DFT results

| formula | space group | method | result |
|---|---|---|---|
| CdSc2S4 | P-42m | HSE06 | conventional cell volume (7 atoms) 187.2 Å³ |
| Fe2GaAs | P21 | LDA | conventional cell volume (Z = 2) 94.50 Å³; volume per atom 11.81 Å³ |
| Y2W4Al3C3 | C2/c | r2SCAN | conventional cell volume (48 atoms) 718.1 Å³ |
| SrFeAl11 | C2/m | r2SCAN | conventional cell volume (26 atoms) 446.2 Å³ |
| NaSr3IrO6 | #167 | MACE-MPA-0 (machine-learned potential) | conventional cell volume (hexagonal axes, 66 atoms) 958.2 Å³ |
| Y4Sb3Bi | #65 | PET-OMat-S (machine-learned potential) | conventional cell volume (Z = 2) 485.8 Å³; volume per atom 30.36 Å³ |
| C14H12ClNO2S | P-1 | r2SCAN+rVV10 | conventional cell volume 633.6 Å³; number of atoms in the cell 62 |
| dysprosium orthoaluminate | #167 | r2SCAN | conventional cell volume (hexagonal axes) 301.5 Å³; number of formula units Z 6 |
| FeGa4Al | I4/mcm | MACE-MPA-0 (machine-learned potential) | conventional cell volume 368.4 Å³; number of atoms in the cell 24 |
| KI2 | C2/m | PBEsol | conventional cell volume 555.4 Å³; number of formula units Z 4 |
| boron antimonide | #42 | LDA | conventional cell volume (8 atoms) 175.8 Å³ |
| copper disulphide | #205 | r2SCAN+rVV10 | conventional cell volume 190.8 Å³; number of atoms in the cell 12 |
| Sc2PbSnO6 | R3 | PBEsol | conventional cell volume (hexagonal axes, 30 atoms) 387.8 Å³; volume per atom 12.93 Å³ |
| Sr2CoN2O8 | #12 | MACE-MPA-0 (machine-learned potential) | conventional cell volume 355.4 Å³; number of formula units Z 2; volume per atom 13.67 Å³ |
| Sn3Ge5 | #215 | PBE | conventional cell volume 227.7 Å³; number of formula units Z 1; volume per atom 28.46 Å³ |
| Zr2Zn3Al | #25 | r2SCAN | conventional cell volume 103.3 Å³; number of formula units Z 1; volume per atom 17.22 Å³ |